| compound | space group | functional | remark | lowest zero-momentum exciton energy EX (G0W0/BSE) [eV] |
|---|---|---|---|---|
| LiAlSi | F4̄3m | G0W0 with the Wannier-Mott model (from r2SCAN) | with the binding by the Wannier-Mott model | 2.42 |